Calculated properties

monoclinic lithium hafnate (Li2HfO3) (space group C2/c), C_O center, at (0.23, 0.42, 0.51), Wyckoff 8f
functional: r2SCAN with HSE06 band edges
remark: further charges may be stable
transition level ε(+4/+2) measured from the VBM: 2.73 eV
transition level ε(+4/+2) measured down from the CBM: 3.29 eV
transition level ε(+2/0) measured from the VBM: 2.76 eV
transition level ε(+2/0) measured down from the CBM: 3.26 eV
transition level ε(−1/−2) measured from the VBM: 3.75 eV
transition level ε(−1/−2) measured down from the CBM: 2.26 eV

monoclinic Zn2Si2AsP3 (space group C2), Li_Zn center
functional: DD-RSH-CAM
transition level ε(0/−1) measured from the VBM: 0.04 eV
transition level ε(0/−1) measured down from the CBM: 1.90 eV

tetragonal zinc aluminum selenide (ZnAl2Se4) (space group I-4), v_Al center, Wyck. 2b, frac. coords. 0 0 0.5
functional: r2SCAN with HSE06 band edges
transition level ε(−2/−3) measured from the VBM: 2.31 eV
transition level ε(−2/−3) measured down from the CBM: 0.99 eV

orthorhombic BeSiAsP (space group I2_12_12_1), v_P center
functional: r2SCAN with HSE06 band edges
transition level ε(+1/0) measured from the VBM: 0.86 eV
transition level ε(+1/0) measured down from the CBM: 0.67 eV
transition level ε(0/−1) measured from the VBM: 1.44 eV
transition level ε(0/−1) measured down from the CBM: 0.09 eV

monoclinic Bi2MgO4 (space group C2/m), Cl_O center, atomic position 4i: 0.38, 0, 0.55
functional: r2SCAN with HSE06 band edges
transition level ε(+1/0) measured from the VBM: 2.90 eV
transition level ε(+1/0) measured down from the CBM: 0.33 eV
transition level ε(0/−1) measured from the VBM: 3.00 eV
transition level ε(0/−1) measured down from the CBM: 0.23 eV

monoclinic Sr2Bi2O5 (space group P2_1/m), Sr_Bi center, 2e site (0.62, 0.25, 0.04)
functional: r2SCAN with HSE06 band edges
remark: further charges may be stable
transition level ε(+2/+1) measured from the VBM: 0.42 eV
transition level ε(+2/+1) measured down from the CBM: 2.79 eV

BaP8 (space group P-1), Si on P's site, site 2i at 0.1 0.73 0.96
functional: r2SCAN with HSE06 band edges
transition level ε(+1/0) measured from the VBM: 0.37 eV
transition level ε(+1/0) measured down from the CBM: 1.08 eV
transition level ε(0/−1) measured from the VBM: 0.49 eV
transition level ε(0/−1) measured down from the CBM: 0.95 eV

tetragonal BaMgBiF (space group P4/nmm), v_Mg center
functional: HSE06
remark: further charges may be stable
transition level ε(+2/0) measured from the VBM: 0.15 eV
transition level ε(+2/0) measured down from the CBM: 1.35 eV
transition level ε(0/−2) measured from the VBM: 0.37 eV
transition level ε(0/−2) measured down from the CBM: 1.13 eV

amorphous Si40N40O20 (at.%), Cu_i center, mean value for the sites sampled
functional: HSE06
remark: this method failed its lab check in oxides; a learned potential made the glass
transition level ε(+2/+1) measured from the VBM: 0.27 eV
transition level ε(+2/+1) measured down from the CBM: 4.41 eV
transition level ε(+1/0) measured from the VBM: 3.16 eV
transition level ε(+1/0) measured down from the CBM: 1.53 eV
transition level ε(0/−1) measured from the VBM: 2.78 eV
transition level ε(0/−1) measured down from the CBM: 1.90 eV

In2AlSb3 (space group I-4m2), C on Sb's site, site 4f at 0 0.5 0.58
functional: r2SCAN+rVV10 with HSE06 band edges
transition level ε(0/−1) measured from the VBM: 0.02 eV
transition level ε(0/−1) measured down from the CBM: 0.91 eV

trigonal CaZn2Sb2 (space group P-3m1), Sb_i center
functional: r2SCAN+rVV10 with HSE06 band edges
remark: further charges may be stable
transition level ε(0/−1) measured from the VBM: 0.01 eV
transition level ε(0/−1) measured down from the CBM: 0.49 eV

tetragonal CdZnTe2 (space group I-42d), Li_Cd center
functional: r2SCAN+rVV10 with HSE06 band edges
transition level ε(0/−1) measured from the VBM: 0.05 eV
transition level ε(0/−1) measured down from the CBM: 1.83 eV